Crystal  Space group  System  Method  Work function Φ [eV]
FePt2Au  R-3m  (11-20) surface, 6.9 Å film  HSE12s  4.7
CeRhAl4Si2  P4/mmm  (102) surface  r2SCAN meta-GGA  4.3
LaAu₂In₂  I4/mmm, tetragonal  (001)-oriented surface, terminated by half a layer of Au, with La beneath  r2SCAN meta-GGA  3.6
MgRh₂Si  Fm3̄m, cubic  (210)-oriented surface  r2SCAN meta-GGA  3.8
Ca9Ge3N2  P-3m1  (10-10) surface, ending in CaGe over 2 Ca  r2SCAN meta-GGA  3.2
Zr₂Ti₂CrN₅  I4/mmm, tetragonal  (110)-oriented surface, 8.7 Å thick  BLYP  2.1
Ti₃Ni₄Sb₄  I4̄2m, tetragonal  (110)-oriented surface, Ni-terminated, with Ti₂Sb₂ beneath  r2SCAN meta-GGA  4.3
NiPd₂Cd  P4/mmm, tetragonal  (101)-oriented surface  DFT (PBEsol)  4.7
EuPd2Si2  I4/mmm  (001) surface, ending in Eu over Si  r2SCAN meta-GGA  2.4
Zr₃Sn  Cmcm, orthorhombic  (001)-oriented surface, 7.7 Å thick  HSE06 hybrid DFT  4.0
MnCoGa  I4mm, tetragonal  (001)-oriented surface, Ga-terminated, with Co beneath  r2SCAN meta-GGA  4.1
Fe₁₃Ge₂  P1̄, triclinic  (12̄1)-oriented surface  r2SCAN meta-GGA  4.7